monoclinic hafnium(IV) oxide (P2$_1$/c), oxygen-site fluorine complexed with a nitrogen interstitial by HSE06 (remark: F_O–N_i can rearrange into a lower defect; N_i can rearrange into a lower defect) → binding energy (positive if they attract) (F_O(+1) + N_i(+3) → F_O–N_i(+4)) -0.37 eV, binding energy (positive if they attract) (F_O(+1) + N_i(+2) → F_O–N_i(+3)) -0.20 eV, binding energy (positive if they attract) (F_O(+1) + N_i(+1) → F_O–N_i(+2)) -0.07 eV, binding energy (positive if they attract) (F_O(+1) + N_i(-1) → F_O–N_i(0)) 0.58 eV